Computed values

Within VASP (HSE06), CN/F/P-terminated 3C-SiC(111) (C face, θ = 1/3 each, ε = +1%) is found to have an IP of 9.86 eV and an EA of 7.68 eV.